Computed values

- Sc5GeTe5 (C2/m): r2SCAN+rVV10 energy above the convex hull 17 meV/atom, cohesive energy per atom 4.78 eV atom⁻¹, Fermi-level density of states 0.27 per eV per atom, γ_band 6.9 mJ/(mol K²), ρ 5.39 g/cc, formation energy with SOC -1.345 eV atom⁻¹
- Sc3Cu4 (I4/mmm): r2SCAN meta-GGA energy above the convex hull 73 meV/atom, cohesive energy per atom 4.14 eV atom⁻¹, Fermi-level density of states 0.50 per eV per atom, γ_band 8.26 mJ/(mol K²), ρ 5.68 g/cc
- Co-Ni-Ir compound Co14NiIr (P4/mmm): r2SCAN meta-GGA energy above the convex hull 16 meV/atom, cohesive energy per atom 4.86 eV atom⁻¹, Fermi-level density of states 0.75 per eV per atom, γ_band 28.3 mJ/(mol K²), ρ 10.04 g/cc, formation energy with SOC 0.010 eV atom⁻¹
- VPdPt6 (P4/mmm): r2SCAN meta-GGA energy above the convex hull 0.0 meV/atom, cohesive energy per atom 5.68 eV atom⁻¹, Fermi-level density of states 1.07 per eV per atom, γ_band 20.24 mJ/(mol K²), ρ 18.49 g/cc, formation energy with SOC -0.310 eV atom⁻¹